Simulation summary

formula & symmetry & system & lab value & method & remark & result \\
\hline
WGaI$_{6}$ & F$\bar{4}$3m & - & - & HSE06 & without LO-TO splitting & highest phonon wavenumber at q = 0 (without LO–TO splitting) 173 cm⁻¹ \\
La2PdPtSn4 & Amm2 & 119Sn Mössbauer spectrum & - & r2SCAN & - & mean IS (vs. CaSnO$_{3}$ or SnO$_{2}$) 1.79 mm/s \\
RhSiTe & P21/c & holes & - & r2SCAN with spin–orbit coupling & The undoped crystal's own electrons and holes change the coefficient by 10 μV/K or more up to 10¹⁸ per cm³ at 600 K and up to 10¹⁹ at 900 K, and the second set's often at heavier doping and lower temperature too. Those values hang on the gap, and on giving electrons and holes the same relaxation time. r2SCAN usually makes a gap too narrow. HSE06 gives these bands a gap of 0.95 eV & S (600 K, doping 1e+18 cm⁻³) 624 μV/K; S (600 K, doping 1e+19 cm⁻³) 461 μV/K; S (600 K, doping 1e+20 cm⁻³) 270 μV/K; S (600 K, doping 1e+21 cm⁻³) 110 μV/K \\
Ca$_{2}$SnTe$_{3}$ & Immm & - & - & MS0 & - & electron band mass 0.11 m_e \\
NaTlCd$_{2}$Br$_{6}$ & C2/c & - & - & r2SCAN+rVV10 & - & average volume per atom 34.5 Å^3/atom \\
orthorhombic LaTiO$_{3}$ & - & - & band gap = 0.2 eV (orthorhombic perovskite, Mott gap) & GW (G0W0@HSE06) & - & calculated bandgap 2.10 eV \\
Na$_{5}$H$_{7}$Se$_{4}$O$_{18}$ & P$\bar{1}$ & electron transport & - & r2SCAN with spin–orbit coupling & - & S (600 K, doping 1e+18 cm⁻³) -518 μV/K; S (600 K, doping 1e+19 cm⁻³) -322 μV/K; S (600 K, doping 1e+20 cm⁻³) -143 μV/K; S (600 K, doping 1e+21 cm⁻³) -32 μV/K \\
Pd$_{3}$Sb & I4/mmm & - & - & r2SCAN & - & ρλ product along the least favorable axis 25.3 ×10⁻¹⁶ Ω m² \\
NiCu & I4$_{1}$/amd & - & - & r2SCAN with spin–orbit coupling & - & orbital magnetic moment of nickel with spins along c 0.046 Bohr magnetons; m$_{L}$(Ni) with spins along the a direction 0.046 Bohr magnetons \\
In2GeSe & I-42d & - & - & r2SCAN+rVV10 & - & phonon free energy at 50 K 23 meV/atom; phonon free energy at 100 K 17 meV/atom; phonon free energy at 200 K -9 meV/atom; phonon free energy at 298 K -46 meV/atom; phonon free energy at 600 K -204 meV/atom; phonon free energy at 1000 K -473 meV/atom \\
SrSnTe2 & R-3m & - & - & r2SCAN & - & bandgap (r2SCAN, SOC not included) 1.47 eV \\
Ag$_{4}$HgGe$_{2}$S$_{7}$ & Cc & Ga substituting for Ge (Ga$_\text{Ge}$) (site 1 of 2), 1-in-4 replacement & - & HSE06 & - & calculated max. energy gap near E$_{F}$ 1.554 eV; calculated E$_{LUMO}$ − E$_{HOMO}$ 0.000 eV \\
Sc2S3 & P-1 & F on S's site, site 2i at 0.35 0.22 0.38, in the growth that favours it most & - & r2SCAN with HSE06 band edges & - & formation energy (charge +1, Fermi level at VBM) -0.85 eV; formation energy (charge 0, Fermi level at VBM) 1.34 eV \\
Gd$_{3}$NpO$_{4}$Br$_{4}$ & Amm2 & 237Np Mössbauer parameters & - & r2SCAN+rVV10 & - & Np Mössbauer isomer shift with respect to NpAl$_{2}$ 26 mm/s \\
C$_{8}$H$_{5}$F$_{2}$N$_{3}$S & P2$_{1}$/c & - & - & r2SCAN+rVV10 & - & mean Bader basin volume V$_{Bader}$ of C 9.5 Å3; mean Bader basin volume V$_{Bader}$ of H 4.8 Å3; mean Bader basin volume V$_{Bader}$ of N 14.5 Å3; mean Bader basin volume V$_{Bader}$ of S 24.5 Å3; mean Bader basin volume V$_{Bader}$ of F 14.6 Å3 \\
TiTeSe & P2$_{1}$/m & - & - & r2SCAN+rVV10 & - & interband contribution to ε$_{2}$ at 0.5 eV 16; interband contribution to ε$_{2}$ at 0.75 eV 24; interband contribution to ε$_{2}$ at 1 eV 25; interband contribution to ε$_{2}$ at 1.25 eV 22; interband contribution to ε$_{2}$ at 1.5 eV 17; interband contribution to ε$_{2}$ at 2 eV 7.4 \\